Calculated properties

* HfAuIn in F$\bar{4}$3m: DFT-PBE total magnetic moment per formula unit 0.00 μB
* Ta$_{6}$PdSb in Cmcm: DFT-PBEsol total magnetic moment per formula unit 0.00 μB
* LuAlCl$_{6}$ in R3: r2SCAN+rVV10 total magnetic moment per formula unit 0.00 μB
* Pt$_{2}$Al$_{3}$Si in Pmma: DFT-r2SCAN total magnetic moment per formula unit 0.00 μB